DFT results

1. hexagonal TiB2, biaxial ε_∥ = +1%, (0001) plane: r2SCAN meta-GGA (remark: doubtful) Drude ħω_p (ab-plane component) 3.656 eV